We ran PBEsol on V₂O₃ (vanadium(III) oxide) (C2/m) and found that its unit cell volume (Z = 4) is 183.2 Å³.
When RuIrNi₂Si₈ (P4/mmm) is calculated with BLYP, the unit cell volume is 184.7 Å³ and the number of atoms in the cell is 12.
When PH₄Cl₅ (Cm) is calculated with r²SCAN+D4, the unit cell volume (Z = 2) is 449.2 Å³ and the volume per atom is 22.46 Å³.
When TiGeVO₆ (Pna2₁) is calculated with r²SCAN+U, the unit cell volume (Z = 4) is 349.9 Å³.
We ran r²SCAN+rVV10 on CsLi₂BP₂ (I4/mmm) and found that its unit cell volume (Z = 2) is 263.5 Å³.
When Rb₂ZnS₂ (Ibam) is calculated with r2SCAN, the unit cell volume is 577.5 Å³ and the number of formula units Z is 4.
When ScIn₃Se₆ (R3) is calculated with SevenNet-l3i5 (machine-learned potential), the unit cell volume (hexagonal axes, Z = 3) is 789.7 Å³ and the volume per atom is 26.32 Å³.
We ran GFN1-xTB (tight binding) on In₃P₂As (Pmn2₁) and found that its unit cell volume is 324.5 Å³ and its number of formula units Z is 2.
We ran HISS on Ca4S3Se (P4/mmm) and found that its unit cell volume is 190.8 Å³ and its number of atoms in the cell is 8.
When MnCoGa₄ (P4/mmm) is calculated with r2SCAN, the unit cell volume (6 atoms) is 87.36 Å³.
We ran r2SCAN on Mn₈Ni₆Ge₃ (Pm-3m) and found that its unit cell volume (Z = 1) is 238.3 Å³.
We ran r²SCAN+rVV10 on MgInAl₂AsSe₄ (P1) and found that its unit cell volume (18 atoms) is 464.4 Å³.
We ran optB88-vdW on CuHSe (Ama2) and found that its unit cell volume is 185.5 Å³ and its number of formula units Z is 4.
We ran r2SCAN on TiAuAl (P-6m2) and found that its unit cell volume (3 atoms) is 49.74 Å³.
When RbLiS (P4/nmm) is calculated with PET-MAD-S 1.6 (machine-learned potential), the unit cell volume (Z = 2) is 141.2 Å³.
We ran r2SCAN on Sr₃Y₂Sb₄ (P2₁/m) and found that its unit cell volume (72 atoms) is 2505 Å³.